DFT-PBEsol run on Ba2F2ClI (P4mm) finished: unit cell volume (Z = 1) = 157.0 Å³
rSCAN run on NbVK2O6 (Fm-3m) finished: unit cell volume = 477.2 Å³, number of atoms in the cell = 40, volume per atom = 11.93 Å³
DFT-PBEsol run on BiBa4Sb (Cmcm) finished: unit cell volume = 1063 Å³, number of formula units Z = 4
r2SCAN+rVV10 run on alpha-MoMnO4 (C2/m) finished: unit cell volume (Z = 8) = 669.6 Å³